Within r²SCAN+rVV10, MoSe2 (0001) with a BeSe (110) overlayer, lattice match 2 is found to have a W_sep of 0.243 J m-2, a smallest cross-interface atomic separation of 3.63 Å and an interface dipole barrier of -0.0885 eV.
Within r²SCAN+rVV10, SrRuO3 (010) with an Al (100) overlayer is found to have a W_sep of 3.99 J m-2, a smallest cross-interface atomic separation of 1.78 Å and a ΔΦ (film relative to the substrate) of -0.475 eV.